We ran r²SCAN+rVV10 on rubidium chromium selenide (Rb<sub>2</sub>CrSe<sub>2</sub>) (space group Ibam, No. 72) and found that its unit cell volume is 645.8 Å³ and its number of atoms in the cell is 20.